Computed values

compound; space group; functional; unit cell volume [Å³]; number of atoms in the cell
Hg4MgZnSe4Te2; C222; hybrid DFT (HSE06); 711.0; 24